Simulation summary

## K2PtC2 (P-3m1)
DFT-r2SCAN results
unit cell volume (Z = 1): 118.8 Å³

## BaZn2 (Imma)
SOGGA results
unit cell volume: 287.5 Å³
number of atoms in the cell: 12